r²SCAN predicts that Sr2ScIrO6(001) surface (C2/m, #12) (outermost layer a half layer of Sc, subsurface O) has an electron work function of 2.19 eV.
r²SCAN gives Ca3Pd2Ga9(123) surface (Immm, #71) an electron work function of 3.88 eV.
r²SCAN gives Sc2ZnO(10-14) surface (R-3m, #166) an electron work function of 3.09 eV.
r²SCAN gives Tb2Ni2Zn(013) surface (Immm, #71) (spin polarisation off) an electron work function of 3.20 eV.
r²SCAN predicts that Sc4C(10-12) surface (P-3m1, #164) (outermost layer Sc, subsurface C and Sc) has an electron work function of 3.39 eV.
r²SCAN predicts that Fe2Co2Al(01-15) surface (R-3m, #166) has an electron work function of 4.75 eV.
r²SCAN predicts that the (001) surface of SrAg6Sn2 (P4/mmm) has an electron work function of 2.86 eV.
r²SCAN predicts that the (100) surface of BaNiIn (C2/m) (ending in In over Ba) has an electron work function of 2.68 eV.
HISS predicts that LiO3(010) surface (Imm2, #44) (d_slab = 9.9 Å) has an electron work function of 7.14 eV.
r²SCAN gives Ti3Rh2Pt(110) surface (Cmmm, #65) (outermost layer a half layer of Pt, subsurface Ti) an electron work function of 4.12 eV.
r²SCAN gives a film with its surfaces parallel to the (11-20) planes of LaScNi2Si2 (thickness ≈ 8 Å, indices referred to the ordered cell, Lu substituted for the outermost La) an electron work function of 4.18 eV.
rVV10 gives a 2D sheet of NbW2MoS8 (Pm, #6) (layer count 1) an electron work function of 5.93 eV.